At the r2SCAN level, TiGeO$_{4}$ (#30) shows a unit cell volume of 116.4 Å³ and a number of formula units Z of 2.
At the PET-OMat-S (machine-learned potential) level, MgCoO3 (R-3) shows a unit cell volume (hexagonal axes, 30 atoms) of 288.6 Å³ and a volume per atom of 9.619 Å³.
According to r2SCAN, Pb$_{2}$HfSnO$_{6}$ (#225) has a unit cell volume (Z = 4) of 552.3 Å³ and a volume per atom of 13.81 Å³.
According to PBEsol, RbNaSeO$_{4}$ (#164) has a unit cell volume of 227.4 Å³ and a number of formula units Z of 2.
According to PET-OMAD-S (machine-learned potential), Al4AsSb3 (P-4m2) has a unit cell volume of 219.9 Å³ and a number of atoms in the cell of 8.
According to r2SCAN+U+rVV10, V$_{3}$SeI$_{7}$ (#1) has a unit cell volume (11 atoms) of 354.4 Å³ and a volume per atom of 32.22 Å³.
At the SevenNet-0 (machine-learned potential) level, titanium monoaluminide (#51) shows a unit cell volume (Z = 2) of 65.16 Å³ and a volume per atom of 16.29 Å³.
According to PBE, RbCaGaF$_{6}$ (#216) has a unit cell volume (36 atoms) of 598.3 Å³.
At the SevenNet-0 (machine-learned potential) level, SrPbO2 (P4/mmm) shows a unit cell volume (Z = 1) of 72.15 Å³.
At the PBE level, CsLiIr2Se4 (P63/mmc) shows a unit cell volume of 360.2 Å³ and a number of formula units Z of 2.
According to HSE06, BeMgHgSe$_{3}$ (#8) has a unit cell volume (12 atoms) of 284.4 Å³.
At the PBEsol level, Cs$_{2}$NaAlH$_{6}$ (#225) shows a unit cell volume of 608.9 Å³ and a number of atoms in the cell of 40.